DFT results

| Crystal | Symmetry | Functional | Elastic Debye temperature θD [K] |
|---|---|---|---|
| tetragonal Na₂CsBN₂ | I4/mmm | rev-vdW-DF2 | 321.9 |